CdHg3Se2Te2 [R3m, No. 160], at p = 2 GPa by DFT (r2SCAN) => volume per atom 31.0 Å³ per atom
BaPd4Al8 [I4/mmm, No. 139] by DFT (r2SCAN) => rigidity modulus 67.1 GPa, elastic modulus (E) 168 GPa, Poisson ratio (ν) 0.25, ρ_calc 5.86 g/cc, inverse volume compressibility 112 GPa, universal anisotropic index 0.24
C5H3CdN5O2 [P2_1/c, No. 14] by r²SCAN+rVV10 => B/G 3.44, speed of sound (longitudinal) 3.04 km s⁻¹, S-wave velocity VS 1.39 km s⁻¹, Debye sound velocity vD 1.57 km s⁻¹, ΘD 207 K, minimum lattice contribution to the thermal conductivity 0.64 W m-1 K-1
Rb2KUSe4 [P2/m, No. 10] by r²SCAN+rVV10 => energy separation to the next valence band of the same spin 0.16 eV
Ba5SrAu5 [C2/m, No. 12] by DFT (r2SCAN) => elastic stiffness constant C46 -0.1 GPa
argyrodite-type Ag7AsS6 by revTPSS => calculated E_gap 0.62 eV
CsCl-type PdIn, uniaxial strain ε = -1.6% along [110] by DFT (PBEsol) (remark: without LO-TO splitting) => top zone-centre optical mode 153 cm^-1
(VxIn1−x)2O3 (x = 0.125) [R-3c, No. 167], random solid solution by hybrid DFT (HSE06) => calculated E_gap 1.51 eV